Simulation summary

At the DFT (r2SCAN) level, Ca2Au3In (space group Imm2) shows an electronic density of states N(EF) with SO coupling of 0.53 per eV per atom.

At the r2SCAN+rVV10 level, Cd2SnGeAs4 (space group I-4) shows an electronic density of states N(EF) with SO coupling of 0.002 per eV per atom.

At the DFT (r2SCAN) level, Rb3AgHg2F9 (space group P-3m1) shows an electronic density of states N(EF) with SO coupling of 0.13 per eV per atom.

According to DFT (r2SCAN), BaPd2BiAs (space group P21/m) has an electronic density of states N(EF) with SO coupling of 0.49 per eV per atom.

According to DFT (r2SCAN), Mg6PtAu2 (space group P-62m) has an electronic density of states N(EF) with SO coupling of 0.32 per eV per atom.

At the DFT (r2SCAN) level, V5W4Rh (space group P4/mmm) shows an electronic density of states N(EF) with SO coupling of 0.65 per eV per atom and an E_coh with spin-orbit coupling of 6.02 eV per atom.

At the DFT (r2SCAN) level, YZrRuIr (space group F-43m) shows an electronic density of states N(EF) with SO coupling of 0.31 per eV per atom and an E_coh with spin-orbit coupling of 6.25 eV per atom.

According to DFT (r2SCAN), Sr5Pt2Ag2 (space group Cmce) has an electronic density of states N(EF) with SO coupling of 0.47 per eV per atom.

At the DFT (r2SCAN) level, NiRhIr6 (space group P4/mmm) shows an electronic density of states N(EF) with SO coupling of 0.92 per eV per atom and an E_coh with spin-orbit coupling of 6.00 eV per atom.

At the r2SCAN+rVV10 level, LaTe2S (space group Cmcm) shows an electronic density of states N(EF) with SO coupling of 0.16 per eV per atom.

At the r2SCAN+rVV10 level, TaSeAt (space group F-43m) shows an electronic density of states N(EF) with SO coupling of 0.49 per eV per atom.

According to DFT (r2SCAN), ThRuSb2 (space group P4/nmm) has an electronic density of states N(EF) with SO coupling of 0.45 per eV per atom.

At the DFT (r2SCAN) level, Rh5Ir3 (space group P4/mmm) shows an electronic density of states N(EF) with SO coupling of 1.09 per eV per atom and an E_coh with spin-orbit coupling of 5.71 eV per atom.

According to r2SCAN+rVV10, Nb2Te (space group P4/nmm) has an electronic density of states N(EF) with SO coupling of 0.77 per eV per atom.

At the r2SCAN+rVV10 level, Co3PdTe8 (space group C2/m) shows an electronic density of states N(EF) with SO coupling of 0.39 per eV per atom.

At the DFT (r2SCAN) level, WFe4Ge (space group Imma) shows an electronic density of states N(EF) with SO coupling of 0.50 per eV per atom.